Within PET-OMAD-S (machine-learned potential), cubic Pb2Si (Fm-3m) is found to have a bulk modulus K of 43 GPa. cubic Ti4CN3 (Pm-3m) was studied in DFT-r2SCAN, where its bulk modulus K equals 290 GPa. Within SevenNet-l3i5 (machine-learned potential), rhombohedral CdCSe3 (R-3c) (remark: doubtful: it relaxed to a cell whose proportions differ from the given one's by over 8%) is found to have a bulk modulus K of 33 GPa. hexagonal Ta2Ni3Si (P6_3/mmc) was studied in DFT-r2SCAN, where its bulk modulus K equals 240 GPa. Li2ICl (P4/mmm) was studied in DFT-PBEsol, where its bulk modulus K equals 26 GPa. Within DFT-PBE, orthorhombic GdCu3 (Cmcm) is found to have a bulk modulus K of 89 GPa. Within DFT-PBE, trigonal Ni3ZnAl2 (P-3m1) is found to have a bulk modulus K of 155 GPa. simple cubic Bi was studied in DFT-PBEsol, where its bulk modulus K equals 54 GPa. Experiment gives Bi (R-3m) a bulk modulus of 31.3 GPa (cast). fcc Ir was studied in DFT-PBEsol, where its bulk modulus K equals 391 GPa. When Ir (Fm-3m) is measured, the bulk modulus is 355 GPa (fcc). cubic CdAg (Pm-3m) (at the lattice parameters of MgAg) was studied in LAK, where its bulk modulus K equals 99 GPa. rock-salt ZnTe was studied in DFT-PBEsol, where its bulk modulus K equals 65 GPa. When ZnTe (F-43m) is measured, the bulk modulus is 50.9 GPa. Within DFT-PBEsol, RuOsAl2 (P4/mmm) is found to have a bulk modulus K of 238 GPa. Within DFT-r2SCAN, NbW3B4 (P4/mmm) is found to have a bulk modulus K of 298 GPa. Within DFT-r2SCAN, hexagonal TiZr2NbN4 (P-6m2) is found to have a bulk modulus K of 279 GPa. rock-salt PbSe was studied in PET-OMAD-S (machine-learned potential), where its bulk modulus K equals 48 GPa. In experiments on it, the bulk modulus is 54.1 GPa (298 K). hexagonal Gd2TlN (P6_3/mmc) was studied in DFT-r2SCAN, where its bulk modulus K equals 83 GPa. Within DFT-r2SCAN, hexagonal IrZnIn2 (P6_3/mmc) is found to have a bulk modulus K of 130 GPa. rhombohedral CdPdF6 (R-3) was studied in DFT-r2SCAN, where its bulk modulus K equals 32 GPa. cubic Co2MoGa (Fm-3m) was studied in DFT-r2SCAN, where its bulk modulus K equals 223 GPa. Within r²SCAN+U, rhombohedral NiMnF6 (R-3) is found to have a bulk modulus K of 40 GPa. Within r²SCAN+rVV10, orthorhombic Ag2BaGeTe4 (I222) is found to have a bulk modulus K of 30 GPa. Within DFT-PBEsol, cubic Na4H3Cl (Pm-3m) is found to have a bulk modulus K of 24 GPa. orthorhombic HfScCo4Si4 (Cmmm) was studied in DFT-PBEsol, where its bulk modulus K equals 189 GPa. Within DFT-PBEsol, tetragonal Nb2MoRu (P4/mmm) is found to have a bulk modulus K of 245 GPa.